First-principles data

Crystal & Symmetry & Theory & Sliding barrier ΔE$_{slide}$ [meV Å⁻²] & Interlayer sliding barrier (at the harder gap if there are two) [meV Å⁻²] \\
\hline
TiTeS & P3m1 & r2SCAN+D4 & 0.79 & 0.98 \\
GeNBr & Pca2$_{1}$, orthorhombic & r2SCAN+rVV10 & 3.93 & 3.93 \\